Simulation summary

Ni2GeSi (P21/m)
functional: PBEsol
unit cell volume: 101.3 Å³
number of atoms in the cell: 8

cubic Nb$_3$Sn
functional: PET-OMAD-S (machine-learned potential)
unit cell volume: 145.4 Å³
number of formula units Z: 2

Ti$_2$NiB$_3$ (P$\bar{3}$m1)
functional: r2SCAN
unit cell volume (12 atoms): 117.7 Å³

CdSi(PO4)2 (C2/m)
functional: r2SCAN
unit cell volume (24 atoms): 260.6 Å³

LaYLuScO$_6$ (R3)
functional: r2SCAN
unit cell volume (hexagonal axes, 30 atoms): 476.8 Å³
volume per atom: 15.89 Å³

Ni2In-type MnCoSi
functional: r²SCAN+rVV10
unit cell volume (6 atoms): 69.00 Å³

Li$_2$CdGeS$_4$ (Pmn2$_1$)
functional: HSE06
unit cell volume: 341.8 Å³
number of atoms in the cell: 16
volume per atom: 21.36 Å³

Zn$_4$SSe$_2$Te (P4/mmm)
functional: r2SCAN
unit cell volume: 156.4 Å³
number of formula units Z: 1

FeWS₂Se₂ (C2/m)
functional: r²SCAN+rVV10
unit cell volume (Z = 2): 233.2 Å³
volume per atom: 19.43 Å³

Ba$_2$Pt$_3$Zn$_6$ (P$\bar{6}$2m)
functional: PBEsol
unit cell volume: 222.4 Å³
number of formula units Z: 1

Ruddlesden-Popper Ba$_2$SnO$_4$ (I4/mmm)
functional: PBE
unit cell volume (Z = 2): 241.6 Å³

AcCr$_4$Am$_3$O$_{12}$ (Pm)
functional: r²SCAN+U
unit cell volume: 233.6 Å³
number of formula units Z: 1
volume per atom: 11.68 Å³